Within r2SCAN+rVV10, Ag2TeO2 (space group P321) is found to have a formation energy per atom of -0.45 eV per atom. Within vdW-DF2, dolomite CaMg(CO3)2 (space group R-3) is found to have a formation energy per atom of -2.36 eV per atom. As measured, it has a formation enthalpy of -2326.3 kJ/mol (298.15 K). IrAu8 (space group I4/mmm) was studied in r²SCAN, where its formation energy per atom equals 0.16 eV per atom. Within PBEsol, BaIrNiAs₂ (space group I4̄m2) is found to have a formation energy per atom of -0.62 eV per atom. Within r²SCAN, Zn2InGa8 (space group Cm) is found to have a formation energy per atom of 0.06 eV per atom. Within r2SCAN+rVV10, Si₄BC₄P (space group R3m) is found to have a formation energy per atom of -0.29 eV per atom. Within WC, LaRuGa5 (space group P4/mmm) is found to have a formation energy per atom of -0.49 eV per atom. Within HSE06, boron nitride (space group Pm) (no spin) is found to have a formation energy per atom of -1.22 eV per atom. In the lab, BN (phase not stated) shows a formation enthalpy of -60.7 kcal/mol (powder, 298 K, combustion calorimetry). La₂Pt₂Al (space group Immm) was studied in MACE-MPA-0 (machine-learned potential), where its formation energy per atom equals -1.07 eV per atom. Within r²SCAN, Sc₃Ni₄ (space group R3̄) is found to have a formation energy per atom of -0.41 eV per atom. La₃In₂Si (space group P3̄m1) was studied in HSE06, where its formation energy per atom equals -0.59 eV per atom. Within r²SCAN, TiNb4Mo3 (space group Pmmm) is found to have a formation energy per atom of -0.09 eV per atom.